According to DFT (PBEsol), CdSSe2 (space group C2/m) has a density of states within about 0.4 eV of the Fermi level of 0.127 states/eV per atom.
According to r2SCAN meta-GGA, Na2SrCaSb2 (space group P-4m2) (3 + 3 superlattice) has a calculated band gap of 1.88 eV.
At the PET-OMat-S+D3(BJ) (machine-learned potential) level, As4 Be1 Hg1 Sn2 (space group #82) shows a bulk modulus of 60 GPa.
According to r²SCAN+rVV10, Mn1 S7 Sb4 (space group #12) has a mean spins with what they induce (Mn) of 5 μB.
At the r2SCAN meta-GGA level, Pd12 Sn3 Y1 (space group #123) shows a states at the Fermi level per eV per atom of its element (Y 4d) of 0.15, a states at the Fermi level per eV per atom of its element (Pd 4d) of 0.083, a states at the Fermi level per eV per atom of its element (Sn 5s) of 0.014 and a states at the Fermi level per eV per atom of its element (Sn 5p) of 0.12.
According to r2SCAN meta-GGA, C1 Mg1 Sc2 Sn1 (space group #123) has a volume of 18.1 Å³ per atom.
At the r²SCAN+rVV10 level, Ba1 Co1 P1 Zn1 (space group #129) shows a log moment slope with log volume of 2.44 and a hydrostatic bulk modulus of 51.9 GPa.
According to r2SCAN meta-GGA, Nb1 Ni1 Zn2 (space group #123) has a magnetisation of 0.028 T and a spin polarisation at Fermi level of -2 %.
According to MACE-MPA-0 (machine-learned potential), spinel cadmium indium oxide (space group #227) (+2.4% biaxial strain in the (111) plane, other dimensions held) has a lowest optical phonon at the zone centre (negative if imaginary) of 77.22 cm⁻¹.
According to HSEsol, Li1 S1 Tl1 (space group #156) (+1.12% shear strain between [0001] and [1-100]) has a calculated smallest direct gap of 2.478 eV.
According to Boltzmann equation in r²SCAN+U, Ca1 Ge2 Ni1 O6 (space group #15) (remark: without scattering by spins) has a ratio of the best direction's lattice thermal conductivity to the worst's at 300 K by the Boltzmann equation in r2SCAN+U of 1.60, a lattice thermal conductivity in its worst direction at 300 K by the Boltzmann equation in r2SCAN+U of 4.61 W/(m K), a mean lattice thermal conductivity at 300 K by the Boltzmann equation in r2SCAN+U of 5.78 W/(m K) and a mean lattice thermal conductivity in r2SCAN+U at 300 K in grains of 50 nm of 3.6 W/(m K).
At the SCAN level, Au1 Ni1 Sn4 (space group #123) shows a density of states within about 0.2 eV of the Fermi level of 0.390 states/eV per atom.
According to r²SCAN+U, Bi1 Cr1 O5 Pa1 (space group #15) has a distance to the next valence band of its spin of 0.01 eV.
At the DFT (PBEsol) level, Li1 Rh1 Se2 (space group #164) (remark: doubtful) shows a mean electronic relative permittivity of 21.97, a mean lattice thermal conductivity at 300 K of 8.746 W/(m K), a lattice thermal conductivity across the c axis at 300 K of 12.25 W/(m K), a lattice thermal conductivity along the c axis at 300 K of 1.729 W/(m K), a mean lattice thermal conductivity at 300 K with a single isotope of each element of 9.045 W/(m K) and a long-wavelength refractive index (mean over directions) of 4.687.
At the r2SCAN meta-GGA level, Ge1 Rh8 Si2 Zn1 (space group #6) shows a shear modulus of 85 GPa and a Young's modulus of 226 GPa.
At the r²SCAN+rVV10 level, the Mo(100)–1L-MoSe2 interface (remark: the sheet didn't stay whole) shows a unrelaxed work of separation of 2.24 J/m², a spacing of 2.25 Å, a work function of the contact of 3.92 eV and a change of vacuum level on adding the sheet of 0.603 eV.
According to r²SCAN+rVV10 with HSE06 band edges, Al on Ge's site in α-GeTe (space group R3m) has an emission width at 300 K (hole capture at charge -1) of 0.17 eV.
According to r2SCAN meta-GGA, CaAg4Ga2 (space group P42/mnm) has a nearest neighbours (Ag–Ga) of 2.63 Å and a nearest neighbours (Ca–Ga) of 3.22 Å.
At the r²SCAN+rVV10 level, ZnIn2SnSb4 (space group I-42m) (at 300 K) shows a lattice thermal conductivity of 11 W/(m K), an isotopically pure lattice thermal conductivity of 11 W/(m K), a lattice thermal conductivity in 100 nm grains of 4.4 W/(m K), a lattice thermal diffusivity of 9.1 mm²/s, an isochoric heat capacity of 1.22 MJ/(m³ K) and a heat capacity weighted anharmonic linewidth percent of frequency of 0.93.
According to PBEsol+DMFT, K1 Ru1 Se2 (space group #160) has a largest lasting moment of a d shell in the paramagnet of 0.430 μB, a largest instantaneous moment of a d shell of 1.490 μB and a mass enhancement of the quasiparticles of 1.447.
According to r2SCAN meta-GGA, Ga1 In3 P1 Sb3 (space group #160) (at 1.5 GPa) has a lowest optical phonon at the zone centre (negative if imaginary) of 28.58 cm⁻¹.
According to r²SCAN+U+rVV10, vanadium disulfate (space group #12) (at 300 K) has a median speed (heat carriers) of 3.0 km/s.
At the r²SCAN+DMFT at 600 K, paramagnetic level, Na1 O6 Pr2 Ru1 (space group #14) (double counting: following, kelvin: 600) (remark: 4f levels left out; 4f moments left out) shows a paramagnet's gap by DMFT of 1.2 eV, a paramagnet's largest lasting local moment along one axis by DMFT of 2.34 μB and a largest instantaneous local moment along one axis by DMFT of 2.66 μB.
At the r2SCAN meta-GGA level, Cr3 Cu2 Hf1 S8 (space group #53) shows a states at the Fermi level of 0.32 per eV per atom.